DFT results

formula; symmetry; theory; magnetic moment per formula unit [μB]
hexagonal HfSbH; P-6m2; r²SCAN; 0.00
CdAlSbS; R3m; HSE06+D3; 0.00